amorphous SnInZnGaOx (Sn:In:Zn:Ga = 57:22:11:10); r2SCAN+rVV10 (remark: a learned potential made the glass); specific mass: 6.55 g/cm^3
AlTaK2O6 (Fm-3m, No. 225), -3% uniaxial strain along [001]; DFT (r2SCAN); volumetric mass density: 5.413 g/cm^3; average nearest-neighbor distance: 2.067 Å; smallest first-neighbour distance of potassium: 2.731 Å; maximum distance from K to its first-shell neighbors: 2.782 Å; mean ε_trans: 0.741 %
CuCo4La (P-6m2, No. 187); DFT (r2SCAN); volumetric mass density: 8.30 g/cm^3
MnBr2 (P-3m1, No. 164); r2SCAN+rVV10; volumetric mass density: 4.48 g/cm^3; energy of cohesion: 3.35 eV/atom; vs lab value: density = 4.4 g/cm³, cohesive energy = 3.09 eV per atom (heats of formation)
amorphous Si89La11 oxynitride with 21% N; r2SCAN+rVV10 (remark: a learned potential made the glass); specific mass: 2.98 g/cm^3
RhMnAsO (P4/nmm, No. 129); r2SCAN+rVV10; volumetric mass density: 6.02 g/cm^3
ZrBaN2 (I-42d, No. 122); hybrid DFT (HSE06); volumetric mass density: 5.520 g/cm^3; average nearest-neighbor distance: 2.241 Å; unit-cell parameter a: 5.971 Å; unit-cell parameter c: 8.660 Å; average of the 4 shortest interatomic distances from the Zr site: 2.071 Å
TiSnSiGeO7 (P1, No. 1); hybrid DFT (HSE06); volumetric mass density: 4.682 g/cm^3; average nearest-neighbor distance: 1.745 Å; unit-cell parameter a: 4.672 Å; lattice constant b: 5.428 Å; unit-cell parameter c: 5.486 Å; average of the 6 shortest interatomic distances from the Ti site: 1.995 Å
amorphous HfSiNbOx (Hf:Si:Nb = 50:40:10); r2SCAN+rVV10 (remark: a learned potential made the glass); specific mass: 5.85 g/cm^3
NbZr2C3 (P6_3/mmc, No. 194); DFT (r2SCAN); volumetric mass density: 6.96 g/cm^3; energy of cohesion: 7.63 eV/atom; DOS at EF: 0.50 per eV per atom
amorphous zirconium tantalum oxide (Ta/(Zr+Ta) = 0.09); r2SCAN+rVV10 (remark: a learned potential made the glass); specific mass: 5.86 g/cm^3
InY3O6 (R-3, No. 148); DFT (r2SCAN); volumetric mass density: 5.47 g/cm^3; signed distance to the hull of all other phases (positive above): 9 meV atom⁻¹; energy of cohesion: 6.52 eV/atom
SnAg7 (P-6m2, No. 187); DFT-PBEsol; volumetric mass density: 10.46 g/cm^3; signed distance to the hull of all other phases (positive above): 0 meV atom⁻¹; DOS at EF: 0.26 per eV per atom
cubic La2O3 (Ia-3, No. 206), no spin; DFT (r2SCAN); volumetric mass density: 5.88 g/cm^3; energy of cohesion: 6.96 eV/atom; vs lab value: La2O3 (P-3m1): cohesive energy = 7.052 eV per atom (heats of formation); La2O3 (cubic, Ia-3): density = 5.898 g/cm³
Sn2Te5 (C2/m); DFT (r2SCAN); volumetric mass density: 6.46 g/cm^3; signed distance to the hull of all other phases (positive above): 51 meV atom⁻¹; energy of cohesion: 2.66 eV/atom; DOS at EF: 0.23 per eV per atom
In7Ba2Si (P-4m2, No. 115); DFT (r2SCAN); volumetric mass density: 6.25 g/cm^3
GaCo4 (R-3m, No. 166); DFT (r2SCAN); volumetric mass density: 8.91 g/cm^3; signed distance to the hull of all other phases (positive above): 10 meV atom⁻¹; energy of cohesion: 4.41 eV/atom; DOS at EF: 0.70 per eV per atom
amorphous AlTaHfOx (Al:Ta:Hf = 34:34:32); r2SCAN+rVV10 (remark: a learned potential made the glass); gravimetric density: 7.137 g/cm^3; elastic modulus (E): 126.095 GPa; average cation coordination: 5.528; average bond distance: 1.977 Å; formation energy: -3.302 eV/atom
NiMn3Hf2 (R-3m, No. 166); DFT (r2SCAN); volumetric mass density: 10.39 g/cm^3; signed distance to the hull of all other phases (positive above): 13 meV atom⁻¹; energy of cohesion: 4.77 eV/atom; DOS at EF: 0.66 per eV per atom
ordered V3Al0.5Ga0.5 (P-4m2, No. 115), 2 + 2 superlattice; DFT-PBEsol; volumetric mass density: 6.228 g/cm^3; average nearest-neighbor distance: 2.419 Å; unit-cell parameter a: 4.773 Å; unit-cell parameter c: 9.419 Å; average distance from Al to its 12 nearest neighbors: 2.655 Å; average distance from Ga to its 12 nearest neighbors: 2.658 Å
amorphous Ge–Te–Se–S (27 at.% Ge, 26 at.% Te, 26 at.% Se and 21 at.% S); r2SCAN+rVV10 (remark: a learned potential made the glass); specific mass: 4.27 g/cm^3
MnTi4 (P2_13, No. 198); DFT (r2SCAN); volumetric mass density: 4.91 g/cm^3; signed distance to the hull of all other phases (positive above): 56 meV atom⁻¹; energy of cohesion: 4.39 eV/atom; DOS at EF: 1.08 per eV per atom
Sn3PtS4Se2Te2 (P1); r2SCAN+D3(BJ); volumetric mass density: 6.058 g/cm^3; average nearest-neighbor distance: 2.552 Å; unit-cell parameter a: 6.534 Å; lattice constant b: 7.083 Å; unit-cell parameter c: 7.549 Å; average distance from Pt to its 6 nearest neighbors: 2.526 Å
amorphous Si39Al37B24 oxynitride with 50% N; r2SCAN+rVV10 (remark: a learned potential made the glass); gravimetric density: 2.782 g/cm^3; elastic modulus (E): 159.625 GPa; average cation coordination: 3.922; average bond distance: 1.710 Å; formation energy: -1.968 eV/atom